Computed values

When CuBiO3 in #62 is calculated with r2SCAN, the vibrational free energy (50 K) is 62 meV/atom, the vibrational free energy (100 K) is 59 meV/atom, the vibrational free energy (200 K) is 47 meV/atom, the vibrational free energy (298 K) is 28 meV/atom, the vibrational free energy (600 K) is -69 meV/atom and the vibrational free energy (1000 K) is -253 meV/atom.

When KMoO6As in #62 (evaluated at temperature T = 300 K) is calculated with r2SCAN, the median free path (heat carriers) is 4.0 nm, the median speed (heat carriers) is 2.2 km/s and the median lifetime (heat carriers) is 1.9 ps.

When Ga5P3As2 in #160 (lattice fixed to that of In5P3As2) is calculated with HSE06, the computed smallest direct gap is 0.165 eV. Experimentally, GaP0.6As0.4 (alloy, F-43m) has a smallest direct gap of 2.16 eV (polycrystal, 1e+17 carriers per cm³, 300 K, electroreflectance).

We ran r2SCAN on half-Heusler FeTaSb (remark: signs depend on the cell's orientation) and found that its second-harmonic coefficient (d14) is 79.5 pm/V.

We ran r2SCAN on Nd6SbO12 in #148 and found that its energy of formation is -3.20 eV per atom.

When the Fe(W) defect in MoWS4 in #164 is calculated with r2SCAN+rVV10 with HSE06 band edges (remark: further charges may be stable), the zero phonon line (electron capture at charge 0) is 0.78 eV, the relaxation energy (electron capture at charge 0) is 0.32 eV, the mean phonon energy (electron capture at charge 0) is 37 meV, the lower bound on the Huang Rhys factor (electron capture at charge 0) is 8.6, the classical barrier to nonradiative capture (electron capture at charge 0) is 0.16 eV and the emission peak if radiative (electron capture at charge 0) is 0.46 eV.

We ran r2SCAN + spin-orbit coupling on CrMo5 in #65 and found that its magnetic anisotropy constant is 0.019 MJ/m³ and its magnetic anisotropy energy is 0.011 meV per magnetic atom.

When Ba2Li in I4/mcm is calculated with PBEsol, the electron-phonon coupling constant λ is 0.757 and the electrons' mean free path at 300 K is 1.976 nm.

When Ni2UGe2 in #139 is calculated with mBEEF, the computed band gap is 0.00 eV. Experiment gives Ni2UGe2 (I4/mmm) a band gap of 0 eV (ThCr2Si2 type, a metal, no gap).

When the BaBAsS4 (0 0 1) surface in #62 (Ba termination above 2 S) is calculated with r2SCAN+rVV10, the tensile surface stress averaged over directions is 0.1 N/m.

When the Mo5Si3/InGaP2 (110) interface is calculated with r2SCAN, the interface energy is 1.37 J/m².

When ErHo2Rb3O6 in #12 is calculated with r2SCAN shifted to the HSE06 gap (remark: 4f levels left out), the onset of direct absorption at 1 per μm is 5.30 eV, the computed onset above band gap is 0.19 eV, the onset of direct absorption at 10 per μm is 5.60 eV, the direct absorption at 589 nm is 0.00 per μm and the efficiency of an ideal solar cell 0.5 μm thick by direct absorption is 0.0 %.

When BaCaCu2Ga2 in P-3m1 is calculated with r2SCAN, the nearest neighbours (Cu–Ga) is 2.55 Å, the nearest neighbours (Ca–Cu) is 3.03 Å and the nearest neighbours (Ba–Ga) is 3.53 Å.

When BaSnO3 in P21/c is calculated with r2SCAN, the electron density of states mass is 0.40 m_e, the effective density of conduction states at 300 K is 6.5e+18 per cm³, the distance to the next conduction band is 2.18 eV, the hole mass is 4.8 m_e, the hole density of states mass is 5.8 m_e and the effective density of valence states at 300 K is 3.5e+20 per cm³.

When Cu4RbS3 in #123 is calculated with r2SCAN, the interband ε2 (3 eV) is 1.6 and the interband ε2 (5 eV) is 7.6.

We ran SevenNet-0 (machine-learned potential) on HgLi2GeTe4 in #121 and found that its bulk modulus is 23 GPa.

We ran r2SCAN+rVV10 on ScCuKSe3 in #11 and found that its field gradient Vzz (K) is -1.03 ×10²¹ V/m², its field gradient's asymmetry (K) is 0.22, its quadrupole coupling size (K) is 1.50 MHz, its highest NQR line (K) is 0.756 MHz, its field gradient Vzz (Cu) is 4.78 ×10²¹ V/m² and its field gradient's asymmetry (Cu) is 0.93.

We ran r2SCAN+rVV10 on In2Sn2Bi3 in Cmmm and found that its width of hyperbolic range is 0.00 eV and its mean interband ε2 from 800 to 2500 nm is 67.

We ran r2SCAN+rVV10 shifted to the HSE06 gap on AcRbSe2 in #166 and found that its onset of direct absorption at 1 per μm is 3.52 eV, its computed onset above band gap is 0.23 eV, its onset of direct absorption at 10 per μm is 3.66 eV, its direct absorption at 589 nm is 0.00 per μm and its efficiency of an ideal solar cell 0.5 μm thick by direct absorption is 1.1 %.

When NiFr2H4 in #136 is calculated with r2SCAN, the electron mass (in the ab plane) is 3.0 m_e and the electron mass (along c) is 0.88 m_e.

When amorphous B42Si29H16N13 at 2.162 g/cm³ is calculated with r2SCAN+rVV10 (remark: a learned potential made the glass), the harmonic heat capacity (500 K) is 1.26 J/(g K) and the harmonic heat capacity (600 K) is 1.35 J/(g K).

When CuSrSbOSe2 in #11 (evaluated at temperature T = 300 K) is calculated with r2SCAN, the lattice thermal conductivity within one 100 nm grain (a) is 0.76 W/(m K), the lattice thermal conductivity within one 100 nm grain (b) is 1.2 W/(m K) and the lattice thermal conductivity within one 100 nm grain (c) is 0.61 W/(m K).

We ran r2SCAN with HSE06 band edges on N on O's site in KNa2YSi6O15 in Imma (site 8h at 0 0.12 0.41, in the growth that favours it most) (remark: further charges may be stable) and found that its formation energy with Fermi level in mid gap is 1.76 eV.

When C6H6N2O2Te in P-1 (at 0.5 GPa) is calculated with rVV10, the mean electron mass is 2.11 electron masses.

We ran r2SCAN on ZrScCSe in #187 and found that its states at the Fermi level per eV per atom of its element (Sc 3d) is 0.61, its states at the Fermi level per eV per atom of its element (Zr 4d) is 1.04, its states at the Fermi level per eV per atom of its element (C 2p) is 0.12 and its states at the Fermi level per eV per atom of its element (Se 4p) is 0.077.

When SnMnCu2Te4 in #121 is calculated with r2SCAN+rVV10, the sizes of spin moments (with spin-orbit coupling, Mn) is 4.31 μB.

We ran r2SCAN on AgLa2Si2 in #127 and found that its resistivity times mean free path along worst axis is 32.0 ×10⁻¹⁶ Ω m².

We ran PET-OMat-S (machine-learned potential) on AuRbTeSe2 in #15 and found that its elastic Debye temperature is 108.9 K.

We ran r2SCAN on Ir3Zr2Mg in #123 (remark: metallic, and in good metals electrons carry most of the heat) and found that its bulk over shear modulus is 2.68, its longitudinal sound speed is 4.43 km/s, its transverse sound speed is 2.21 km/s, its mean sound speed is 2.48 km/s, its Debye temperature is 287 K and its minimum lattice thermal conductivity is 0.75 W/(m K).

We ran r2SCAN on Cr5CsS8 in #12 and found that its rms displacement at 298 K (Cs, a) is 0.155 Å, its rms displacement at 298 K (Cs, b) is 0.096 Å, its rms displacement at 298 K (Cs, c) is 0.136 Å, its rms displacement at 298 K (Cr, a) is 0.077 Å, its rms displacement at 298 K (Cr, b) is 0.071 Å and its rms displacement at 298 K (Cr, c) is 0.079 Å.

When RhSrGeSi2 in #107 is calculated with HSE06, the volume is 18.6 Å³ per atom.

When ZrRb3Se3 in #12 is calculated with r2SCAN+rVV10, the energy above hull is 35 meV/atom, the cohesive energy is 3.80 eV/atom and the density is 3.78 g/cm³.